Computed values

Ba2TiSnO6 (Fm-3m, #225), Ba monovacancy (VBa), in the growth that favours it most by r²SCAN with HSE06 band edges -> formation energy ΔEf with the Fermi level at the center of the bandgap 1.26 eV
potassium tritelluride (Pnma, #62), Sb-for-Te substitution (SbTe), site 4c at 0.38 0.25 0.19, in the growth that favours it most by r²SCAN+rVV10 with HSE06 band edges (remark: further charges may be stable) -> formation energy ΔEf with the Fermi level at the center of the bandgap 0.65 eV
Cu2MgSiTe4 (I-42m, #121), Mg monovacancy (VMg), in the growth that favours it most by r²SCAN+rVV10 with HSE06 band edges (remark: further charges may be stable) -> formation energy ΔEf with the Fermi level at the center of the bandgap 0.28 eV
SrTaF7 (P21/m, #11), interstitial H (H_i), in the growth that favours it most by r²SCAN with HSE06 band edges -> formation energy ΔEf with the Fermi level at the center of the bandgap 0.35 eV
olivine-type magnesium thioaluminate, antisite Al on the S sublattice (AlS), site 4c at 0.07 0.25 0.77, in the growth that favours it most by r²SCAN with HSE06 band edges (remark: further charges may be stable) -> formation energy ΔEf with the Fermi level at the center of the bandgap 3.01 eV
In2(CN2)3 (R-3c, #167), Zr-for-In substitution (ZrIn), in equilibrium with the phases into which the crystal would decompose by r²SCAN with HSE06 band edges (remark: further charges may be stable) -> formation energy ΔEf with the Fermi level at the center of the bandgap -0.06 eV
Sc6MoO12 (R-3, #148), antisite Mo on the Sc sublattice (MoSc), in the growth that favours it most by r²SCAN with HSE06 band edges (remark: further charges may be stable) -> formation energy ΔEf with the Fermi level at the center of the bandgap -2.59 eV
CaGaO(BO3) (Ccc2), interstitial H, in the growth that favours it most by r²SCAN with HSE06 band edges -> formation energy ΔEf with the Fermi level at the center of the bandgap 0.69 eV
SrSnV2O8 (C2/c, #15), O monovacancy (v_O), site 8f at 0.23 0.23 0.21, in the growth that favours it most by r²SCAN with HSE06 band edges -> formation energy ΔEf with the Fermi level at the center of the bandgap 1.25 eV
α-GeTe (R3m), Na on Ge's site, in the growth that favours it most by r²SCAN+rVV10 with HSE06 band edges -> formation energy ΔEf with the Fermi level at the center of the bandgap -0.15 eV
CdGaON (Pca21), Cd vacancy, in equilibrium with the phases into which the crystal would decompose by r²SCAN with HSE06 band edges -> formation energy ΔEf with the Fermi level at the center of the bandgap 3.82 eV
pseudocubic Si3P4 (P-43m, #215), vanadium-for-Si substitution, in the growth that favours it most by r²SCAN with HSE06 band edges -> formation energy ΔEf with the Fermi level at the center of the bandgap 1.75 eV
AlGeP (P3m1, #156), Si-for-P substitution (SiP), site 1c at 2/3 1/3 0.41, in the growth that favours it most by r²SCAN with HSE06 band edges -> formation energy ΔEf with the Fermi level at the center of the bandgap 0.26 eV
actinium chloride (P63/m, #176), interstitial Li (Li_i), in the growth that favours it most by r²SCAN+rVV10 with HSE06 band edges (remark: further charges may be stable) -> formation energy ΔEf with the Fermi level at the center of the bandgap -1.75 eV
Ag3BiS3 (P21/c, #14), S monovacancy (VS), site 4e at 0.44 0.66 0.6, in the growth that favours it most by r²SCAN with HSE06 band edges (remark: further charges may be stable) -> formation energy ΔEf with the Fermi level at the center of the bandgap 1.27 eV
K3AlAs2 (P-1, #2), K monovacancy (VK), site 2i at 0.22 0.58 0.26, in the growth that favours it most by r²SCAN+rVV10 with HSE06 band edges (remark: further charges may be stable) -> formation energy ΔEf with the Fermi level at the center of the bandgap 0.19 eV
Ga7AlAs8 (F-43m, #216), As interstitial (As_i), in the growth that favours it most by r²SCAN with HSE06 band edges -> formation energy ΔEf with the Fermi level at the center of the bandgap 3.65 eV
Mg3ZnO4 (Pmmm, #47), F-for-O substitution (FO), site 2s at 0.5 0 0.24, in the growth that favours it most by r²SCAN with HSE06 band edges (remark: further charges may be stable) -> formation energy ΔEf with the Fermi level at the center of the bandgap 0.33 eV
BaZnAsF (P4/nmm, #129), Zn monovacancy (VZn), in the growth that favours it most by r²SCAN with HSE06 band edges -> formation energy ΔEf with the Fermi level at the center of the bandgap 1.00 eV
tetragonal potassium bifluoride, S-for-F substitution (SF), in the growth that favours it most by r²SCAN with HSE06 band edges (remark: further charges may be stable) -> formation energy ΔEf with the Fermi level at the center of the bandgap 2.80 eV
MgZn2S3 (Imm2), Zn on S's site, site 4d at 0 0.17 0.26, in the growth that favours it most by r²SCAN with HSE06 band edges (remark: further charges may be stable) -> formation energy ΔEf with the Fermi level at the center of the bandgap 2.91 eV
ScPSe3S (P-1, #2), F-for-S substitution (FS), in the growth that favours it most by r²SCAN+rVV10 with HSE06 band edges -> formation energy ΔEf with the Fermi level at the center of the bandgap 1.40 eV
Tb3CuSnS7 (P63, #173), Sb-for-Sn substitution (SbSn), in the growth that favours it most by r²SCAN with HSE06 band edges -> formation energy ΔEf with the Fermi level at the center of the bandgap 1.02 eV
2H delafossite copper indium oxide, Sn-for-In substitution (SnIn), in the growth that favours it most by r²SCAN with HSE06 band edges -> formation energy ΔEf with the Fermi level at the center of the bandgap 0.45 eV
triclinic Ag3Cu3P2S8 (P1), Ho dopant on an Ag site, site 1a at 0.48 0.3 0.49, in the growth that favours it most by r²SCAN with HSE06 band edges -> formation energy ΔEf with the Fermi level at the center of the bandgap 2.83 eV
α-alumina (R-3c, #167), Ru-for-Al substitution (RuAl), in the growth that favours it most by r²SCAN with HSE06 band edges (remark: further charges may be stable) -> formation energy ΔEf with the Fermi level at the center of the bandgap 1.68 eV
AgAuO2 (P21/c, #14), interstitial H (H_i), in equilibrium with the phases into which the crystal would decompose by r²SCAN with HSE06 band edges -> formation energy ΔEf with the Fermi level at the center of the bandgap 0.96 eV
LaCuSe2 (P21/c, #14), Zr-for-La substitution (ZrLa), in the growth that favours it most by r²SCAN with HSE06 band edges (remark: further charges may be stable) -> formation energy ΔEf with the Fermi level at the center of the bandgap 1.23 eV
bismuth tungstate (Pca21, #29), O monovacancy (VO), site 4a at 0.24 0.5 0.78, in the growth that favours it most by r²SCAN with HSE06 band edges (remark: further charges may be stable) -> formation energy ΔEf with the Fermi level at the center of the bandgap -0.67 eV
K4BeP2 (R-3m, #166), Ba-for-K substitution (BaK), site 6c at 0 0 0.21, in the growth that favours it most by r²SCAN+rVV10 with HSE06 band edges (remark: further charges may be stable) -> formation energy ΔEf with the Fermi level at the center of the bandgap -0.11 eV
Cu4SnP10 (R3m), C on P's site, site 3a at 0 0 0.87, in the growth that favours it most by r²SCAN with HSE06 band edges -> formation energy ΔEf with the Fermi level at the center of the bandgap 1.97 eV
PtN2S2 (C2/m), P on N's site, in equilibrium with the phases into which the crystal would decompose by r²SCAN+rVV10 with HSE06 band edges -> formation energy ΔEf with the Fermi level at the center of the bandgap 3.15 eV